Simulation summary

formula, symmetry, system, method, remark, result
cubic Mn2Al3(310) surface, #213, -, r2SCAN, -, work function 4.2 eV
tetragonal ScZr2InB, #123, -, r2SCAN, "metallic, and in good metals electrons carry most of the heat", K/G 1.28; longitudinal sound velocity vL 6.14 km s⁻¹; shear wave velocity 3.80 km s⁻¹; average sound velocity 4.19 km s⁻¹; Debye temperature TD 458 K; minimum lattice thermal conductivity 1.0 W/m·K
KTaO3, Pm-3m, -, r2SCAN, -, electron occupation of the 3p subshell per potassium atom 6.0; occupied K 3p band center relative to the valence band maximum -11.13 eV; electron occupation of the 5d subshell per tantalum atom 2.3; occupied Ta 5d band center relative to the valence band maximum -3.66 eV; electron occupation of the 2p subshell per oxygen atom 5.0; occupied O 2p band center relative to the valence band maximum -2.28 eV
La4Pd2Ag5, P2/m, -, r2SCAN, -, "resistivity × MFP, worst axis 26.5 ×10⁻¹⁶ Ω m²"
BaMgCdBiSb, P2/m, (001) surface, r2SCAN, -, surface energy 0.5 J m-2
tetragonal V5S4, #87, -, r2SCAN, -, main component Vzz of the EFG tensor at S -1.61 ×10²¹ V/m²; EFG asymmetry parameter η at the S site 0.66; size of the S NMR quadrupolar coupling CQ 2.71 MHz; S NQR frequency ν_NQR (highest line) 1.45 MHz
hexagonal Ta4InC2As, #187, "neutral In-on-As antisite defect (In_As), vs. pure elements, 32 atoms/cell", PBEsol, -, E_form 2.0 eV
YbMn2Si2, I4/mmm, -, r2SCAN, -, main component Vzz of the EFG tensor at Mn 0.98 ×10²¹ V/m²; EFG asymmetry parameter η at the Mn site 0.00; size of the Mn NMR quadrupolar coupling CQ 7.85 MHz; Mn NQR frequency ν_NQR (highest line) 2.35 MHz; main component Vzz of the EFG tensor at Si 2.13 ×10²¹ V/m²; EFG asymmetry parameter η at the Si site 0.00
monoclinic KBiO2, #15, -, HSE06, -, birefringence at 248 nm from the HSE06 band structure 0.708; index of refraction at λ = 248 nm (HSE06) 2.43
L21 Cu2MnAl, -, -, r2SCAN, -, Cu 3d PDOS at EF (states/eV/Cu atom) 0.081; Mn 3d PDOS at EF (states/eV/Mn atom) 0.41; Al 3p PDOS at EF (states/eV/Al atom) 0.32
orthorhombic PuCoAl, #38, -, r2SCAN, -, "plasma frequency ωp 1.30 eV; root-mean-square Fermi velocity 1.41 ×10⁵ m/s; product of resistivity and mean free path 44.8 ×10⁻¹⁶ Ω m²; ħω_p,min 1.13 eV; plasma frequency along the direction where it is highest 1.58 eV; electrical resistivity times electron mean free path (ρ·λ) for transport along the best axis 30.3 ×10⁻¹⁶ Ω m²"
β-Ga2O3, C2/m, C on O's site next to Li on Ga's site, r2SCAN, C_O–Li_Ga(-1) has rearranged away from the named sites, "binding energy (C_O (q = +1) + Li_Ga (q = -2) ⇌ (C_O-Li_Ga) (q = -1), energy released on pairing) 1.37 eV"
monoclinic BaZnMoF7, #14, -, r2SCAN+U, -, size of the Zn NMR quadrupolar coupling CQ 11.9 MHz; Zn NQR frequency ν_NQR (highest line) 3.50 MHz; main component Vzz of the EFG tensor at Mo -1.82 ×10²¹ V/m²; EFG asymmetry parameter η at the Mo site 0.49; size of the Mo NMR quadrupolar coupling CQ 0.968 MHz; Mo NQR frequency ν_NQR (highest line) 0.278 MHz
tetragonal LiBa3Sc2InAs2O5(116) surface, #119, -, r2SCAN, -, surface IP 3.1 eV
rhombohedral SbSiSe3, #148, -, r2SCAN+rVV10, -, shear modulus 14.9 GPa; Young's modulus 38.2 GPa; Poisson's coefficient ν 0.28; ρ_calc 4.86 g/cc; bulk modulus under hydrostatic loading 24.5 GPa; universal elastic anisotropy index 2.7
monoclinic CrHf2S4, #12, -, r2SCAN, -, main component Vzz of the EFG tensor at Cr -1.13 ×10²¹ V/m²; EFG asymmetry parameter η at the Cr site 0.65; size of the Cr NMR quadrupolar coupling CQ 4.10 MHz; Cr NQR frequency ν_NQR (highest line) 2.19 MHz; main component Vzz of the EFG tensor at Hf -7.58 ×10²¹ V/m²; EFG asymmetry parameter η at the Hf site 0.15
tetragonal PmBiO2Br2, #99, -, r2SCAN+rVV10, -, conduction-band effective mass parallel to the ab plane 0.26 mₑ; effective mass of electrons along the crystallographic c axis 0.38 mₑ
rhombohedral ordered SrTe0.25S0.75, #166, -, r2SCAN+rVV10, -, average on-site harmonic force constant for strontium 80 N/m; average on-site harmonic force constant for tellurium 85 N/m; average on-site harmonic force constant for sulfur 74 N/m
monoclinic Rb2TmYS4, #10, -, r2SCAN+rVV10, -, shortest Tm–S bond length 2.72 Å; shortest Y–S bond length 2.75 Å; shortest Rb–S bond length 3.28 Å
Hf3TiSi4, Pm, -, r2SCAN, -, ε′(633 nm) 0.92; ε″(633 nm) 19
half-Heusler HfRhSb, F-43m, -, optB86b-vdW, -, magnetization M 0.0 μ_B/atom
CClN, Pmmn, -, HLE17, doubtful, electron band mass 1.14 mₑ
monoclinic Tl2CeU2S6, #12, -, HSE06, -, calculated direct band gap 0.78 eV
TiTaC2, P4/mmm, (110) surface, r2SCAN, -, surface energy 1.7 J m-2